- samarium bismuth oxide Sm2BiO2 (I4/mmm, no. 139), (103) surface plane, top layer O, then Sm2Bi: r2SCAN WF 3.5 eV